Computed values

r2SCAN+rVV10 gives P-3m1 PtSe2(0001) on R-3m MgB9N(0001) a shortest distance across of 2.06 Å and an interface dipole of 0.71 eV.
r²SCAN gives orthorhombic Li2 O2 Pd1 [Immm, No. 71] (at 300 kelvin) a frequency below which heat is carried in 100 nm grains (50%) of 126 cm-1 and a frequency below which heat is carried in 100 nm grains (90%) of 262 cm-1.
r²SCAN gives the Te$_{\mathrm{As}}$-Si$_{\mathrm{In}}$ associate in CuAu-I ordered In$_{0.5}$Ga$_{0.5}$As [P$\bar{4}$m2, No. 115] (ordered alloy phase) a lowest energy found relative to the nearest pair (charge +2, 4.8 Å apart) of -0.19 eV and a lowest energy found relative to the nearest pair (charge +2, 4.91 Å apart) of -0.20 eV.
r²SCAN gives the point defect V$_{\mathrm{Mo}}^{0}$ in Chevrel phase CaMo$_{6}$S$_{8}$ (Mo-rich) a unrelaxed formation energy of 2.95 eV and a change of net moment of 0.0 μB.